Crystal  Space group  Case  Functional  Median energy of the optical transitions [eV]  Energy relative to the unstrained cell [meV/atom]  Mean in-plane stress, positive in tension [GPa]
Al4Ga2P5As  P3m1  -4.5% biaxial strain in (0001), no Poisson relaxation  r²SCAN  5.328  64.33  -11.98